Computed values

When the lithium manganese arsenide LiMnAs (R-3m) is calculated with r²SCAN, the theoretical density is 4.14 g cm⁻³, the decomposition energy (negative if stable) is 26 meV atom⁻¹ and the cohesive energy is 3.25 eV/atom. Experimentally, LiMnAs (LiMnP type, P4/nmm) has a density of 4.02 g/cm³ (measured density).